First-principles data

r²SCAN + spin-orbit coupling gives free carriers (electrons) in B2 iron monosilicide (remark: The undoped crystal's own electrons and holes change the coefficient by 10 μV/K or more up to 10²¹ per cm³ at 300 K, up to 10²¹ at 600 K and up to 10²¹ at 900 K, and the second set's often at heavier doping and lower temperature too. Those values, of which some even have their sign reversed, hang on the overlap, and on giving electrons and holes the same relaxation time) a Seebeck coefficient at 900 K (doping 1e+18 per cm³) of 22 μV/K, a Seebeck coefficient at 900 K (doping 1e+19 per cm³) of 22 μV/K, a Seebeck coefficient at 900 K (doping 1e+20 per cm³) of 20 μV/K and a Seebeck coefficient at 900 K (doping 1e+21 per cm³) of 2 μV/K.

DFT (r2SCAN) gives the complex formed by a substitutional C dopant and a substitutional Bi dopant in diamond-cubic germanium a transition level above valence band (+1/0) of 0.21 eV and a transition level above valence band (0/-1) of 0.44 eV.

r²SCAN+rVV10 predicts that C8H14N6S2Zn (space group P-1) has a formation energy of -0.09 eV per atom.

DFT-PBEsol gives V2Mn3CoGa2 (space group R3m) a formation energy of -0.30 eV per atom.